{"formula": "Ir2TcU", "sg": "P4/mmm", "xc": "r2SCAN", "net magnetic moment [μB/formula unit]": 0.00}
{"formula": "BeBiCl5", "sg": "C2/m", "xc": "r2SCAN+rVV10", "magnetic moment [μB/formula unit]": 0.00}